## CuGdPb (P63/mmc)
r²SCAN results
DOS at the Fermi level: 0.20 per eV per atom

## AlZr5 (P-62m)
r²SCAN results
DOS at the Fermi level: 0.71 per eV per atom

## AlCa12Sr3 (P4/mmm)
r²SCAN results
DOS at the Fermi level: 0.92 per eV per atom

## GeNbZr (Pnma)
r²SCAN results
DOS at the Fermi level: 0.51 per eV per atom

## FeNiPdPt (I-4m2)
r²SCAN results
DOS at the Fermi level: 0.93 per eV per atom

## Al2Au2Sr (I4/mmm)
r²SCAN results
DOS at the Fermi level: 0.47 per eV per atom

## AlPt2SiSr (P4/nmm)
r²SCAN results
DOS at the Fermi level: 0.54 per eV per atom

## HfPdAs (I4/mmm)
r²SCAN results
DOS at the Fermi level: 0.36 per eV per atom